DFT results

monoclinic NbRu$_2$P$_{12}$ [C2/c]
functional: r2SCAN meta-GGA
elastic constant C$_{44}$: 97.1 GPa
elastic constant C$_{55}$: 115 GPa
elastic constant C$_{66}$: 108 GPa
elastic constant C$_{25}$: 15.9 GPa

orthorhombic KCu$_2$NbSe$_4$ [Ama2]
functional: r2SCAN+rVV10
elastic constant C$_{44}$: 10.0 GPa
elastic constant C$_{55}$: 10.1 GPa
elastic constant C$_{66}$: 7.3 GPa

tetragonal MoRhPt$_2$ [I$\bar{4}$m2]
functional: r2SCAN meta-GGA
elastic constant C$_{11}$: 399 GPa
elastic constant C$_{12}$: 247 GPa
elastic constant C$_{13}$: 231 GPa
elastic constant C$_{33}$: 414 GPa
elastic constant C$_{44}$: 168 GPa
elastic constant C$_{66}$: 178 GPa

monoclinic (O$_2$)SnF$_5$ [C2]
functional: r2SCAN+rVV10
elastic constant C$_{44}$: 4.7 GPa
elastic constant C$_{55}$: 14.0 GPa
elastic constant C$_{66}$: 10.9 GPa
elastic constant C$_{15}$: 6.0 GPa
elastic constant C$_{25}$: -1.9 GPa
elastic constant C$_{35}$: 5.9 GPa

monoclinic CaLaMgNbO$_6$ [Cm]
functional: r2SCAN meta-GGA
elastic constant C$_{46}$: -0.6 GPa

tetragonal La$_2$Zn$_3$Ga$_4$Al [P$\bar{4}$m2]
functional: r2SCAN meta-GGA
elastic constant C$_{11}$: 134 GPa
elastic constant C$_{12}$: 36.5 GPa
elastic constant C$_{13}$: 63.9 GPa
elastic constant C$_{33}$: 123 GPa
elastic constant C$_{44}$: 55.3 GPa
elastic constant C$_{66}$: 53.0 GPa

monoclinic Co$_4$Ni$_3$Pd [C2/m]
functional: r2SCAN meta-GGA
elastic constant C$_{46}$: -52.0 GPa

tetragonal Hf$_4$PtAl [I422]
functional: r2SCAN meta-GGA
elastic constant C$_{11}$: 180 GPa
elastic constant C$_{12}$: 127 GPa
elastic constant C$_{13}$: 110 GPa
elastic constant C$_{33}$: 186 GPa
elastic constant C$_{44}$: 43.8 GPa
elastic constant C$_{66}$: 10.5 GPa

triclinic C$_{12}$H$_{15}$N$_3$O [P$\bar{1}$]
functional: r2SCAN+rVV10
elastic constant C$_{11}$: 20.3 GPa
elastic constant C$_{12}$: 5.9 GPa
elastic constant C$_{13}$: 7.4 GPa
elastic constant C$_{22}$: 22.5 GPa
elastic constant C$_{23}$: 11.3 GPa
elastic constant C$_{33}$: 18.7 GPa

hexagonal Nb$_4$SnB$_2$P [P$\bar{6}$m2]
functional: r2SCAN meta-GGA
elastic constant C$_{11}$: 298 GPa
elastic constant C$_{12}$: 106 GPa
elastic constant C$_{13}$: 128 GPa
elastic constant C$_{33}$: 319 GPa
elastic constant C$_{44}$: 150 GPa

hexagonal Sc$_3$Ir$_2$In$_3$ [P$\bar{6}$2m]
functional: r2SCAN meta-GGA
elastic constant C$_{11}$: 182 GPa
elastic constant C$_{12}$: 86.3 GPa
elastic constant C$_{13}$: 78.3 GPa
elastic constant C$_{33}$: 149 GPa
elastic constant C$_{44}$: 55.4 GPa

orthorhombic Ba$_4$AlSi$_3$ [Pmm2]
functional: r2SCAN meta-GGA
elastic constant C$_{44}$: 18.7 GPa
elastic constant C$_{55}$: 10.6 GPa
elastic constant C$_{66}$: 36.7 GPa

hexagonal Y$_3$Mg$_3$RhPtCu [P$\bar{6}$]
functional: r2SCAN meta-GGA
elastic constant C$_{11}$: 106 GPa
elastic constant C$_{12}$: 60.7 GPa
elastic constant C$_{13}$: 70.3 GPa
elastic constant C$_{33}$: 101 GPa
elastic constant C$_{44}$: 33.3 GPa

triclinic C$_7$H$_{12}$N$_2$O$_2$ [P$\bar{1}$]
functional: r2SCAN+rVV10
elastic constant C$_{45}$: -3.2 GPa
elastic constant C$_{46}$: -2.8 GPa
elastic constant C$_{56}$: 4.3 GPa

monoclinic Sc$_3$Se$_4$ [C2/m]
functional: r2SCAN meta-GGA
elastic constant C$_{46}$: -4.6 GPa

tetragonal Hf$_2$TiNbO [P4/mmm]
functional: r2SCAN meta-GGA
elastic constant C$_{11}$: 241 GPa
elastic constant C$_{12}$: 110 GPa
elastic constant C$_{13}$: 136 GPa
elastic constant C$_{33}$: 221 GPa
elastic constant C$_{44}$: 97.7 GPa
elastic constant C$_{66}$: 80.6 GPa